We ran r²SCAN on PtZn$_{2}$ (Cmcm, orthorhombic) and found that its hyperbolic window width is 0.00 eV and its average imaginary part of the interband relative permittivity (800–2500 nm) is 37.